Calculated properties

Task: estimate the r2SCAN meta-GGA result for HfNbGaC (P-3m1).
Answer: imaginary part of the interband dielectric function at 0.5 eV 57, imaginary part of the interband dielectric function at 0.75 eV 39, imaginary part of the interband dielectric function at 1 eV 31, imaginary part of the interband dielectric function at 1.25 eV 23, imaginary part of the interband dielectric function at 1.5 eV 22 and imaginary part of the interband dielectric function at 2 eV 20

Task: estimate the r2SCAN meta-GGA result for NaSrB5O9 (P21/c).
Answer: energy above the hull (EAH) 0.0 meV/atom, energy of cohesion 6.45 eV/atom and theoretical density 2.94 g cm⁻³

Q: What does r2SCAN meta-GGA give for Ca₂Ga₂GeO₇ (P2₁)?
A: The VB1–VB2 splitting is 0.00 eV.

Task: estimate the r2SCAN+rVV10 result for La₄SnTe₂Se (P2/m).
Answer: density of states at the Fermi level with spin-orbit coupling 0.45 per eV per atom

Task: estimate the HSE06 hybrid DFT result for the CaSn₂N₂(0001) surface (R-3m) (top layer Sn, then N, from the bulk band edges).
Answer: surface ionisation energy 5.75 eV

Task: estimate the DD-r2SCANH with spin-orbit coupling result for Al₃AsP₂ (Cmc2₁).
Answer: DD-r²SCANH Eg(min. direct) − Eg(fundamental) 0.29 eV

Task: estimate the r2SCAN meta-GGA result for TiV₂Ir (F-43m).
Answer: density of states at the Fermi level with spin-orbit coupling 0.58 per eV per atom and cohesive energy including spin-orbit coupling 5.65 eV/atom

Task: estimate the r2SCAN meta-GGA result for the bromine interstitial in Co₆Al₁₉ (C2/m) (remark: with one Al atom pushed out of its site, with the framework broken).
Answer: single-atom bromine binding energy in the host -1.34 eV

Q: What does r2SCAN+U+rVV10 give for Rb₃CuMn₂Br₉ (P-3m1)?
A: The average volume per atom is 28.8 A^3/atom.

Task: estimate the r2SCAN meta-GGA result for Ca₄AsNSe (I4mm) (calculated at 300 K).
Answer: phononic part of the thermal conductivity for heat flow along the crystallographic a axis 2.4 W m-1 K-1, phonon thermal conductivity along b 2.4 W m-1 K-1 and lattice thermal conductivity κl in the c direction 1.8 W m-1 K-1

Q: What does r2SCAN meta-GGA give for Dy₃Tl₅ (Cmcm)?
A: The resistivity–mean free path product along the worst axis is 25.9 ×10⁻¹⁶ Ω m².

Q: What does r2SCAN meta-GGA give for BaZn₁₃ (Fm-3c)?
A: The 11 component of the elastic stiffness tensor in Voigt notation is 172 GPa, the 12 component of the elastic stiffness tensor in Voigt notation is 37.1 GPa and the 44 component of the elastic stiffness tensor in Voigt notation is 53.4 GPa.

Q: What does r2SCAN meta-GGA give for Mn₃Ni₄Zn (R-3m)?
A: The NN Mn–Ni separation is 2.49 angstrom and the NN Ni–Zn separation is 2.52 angstrom.

Q: What does r2SCAN+D3(BJ)-ATM give for RbKAuAs (P2₁/m) (remark: doubtful)?
A: The static dielectric constant ε0 is 10.8.

Q: What does r2SCAN+rVV10 give for Rb₂AlBr₅ (I4mm)?
A: The Rb 4p electron count per atom (filled states) is 6.0, the DOS-weighted average of E − E_VBM over occupied Rb 4p states is -9.51 eV, the Al 3p electron count per atom (filled states) is 1.6, the Br 4p electron count per atom (filled states) is 5.5 and the DOS-weighted average of E − E_VBM over occupied Br 4p states is -1.53 eV.

Task: estimate the r2SCAN meta-GGA result for RbScO2 (P63/mmc).
Answer: energy above the hull (EAH) 0.0 meV/atom, energy of cohesion 5.55 eV/atom and theoretical density 4.61 g cm⁻³